[rev-vdW-DF2] HfSn2O6 [P-31m], uniaxial strain ∥ [0001]: +2.4%: energy relative to the unstrained cell = 3.103 meV/atom, uniaxial stress, positive in tension = 3.609 GPa
[SevenNet-0 (machine-learned potential)] InGaZnO4 [R3m], -2% biaxial strain in the (0001) plane: energy relative to the unstrained cell = 7.808 meV/atom, mean in-plane stress, positive in tension = -5.308 GPa
[LAK] ordered Sn0.5Ge0.25Si0.25 [C2], uniaxial strain ∥ [100]: -1.2%: energy relative to the unstrained cell = 1.318 meV/atom, uniaxial stress, positive in tension = -1.213 GPa
[DFT (PBEsol)] PbO [Imm2], +0.8% (001) biaxial strain: energy relative to the unstrained cell = 0.571 meV/atom, mean in-plane stress, positive in tension = 0.582 GPa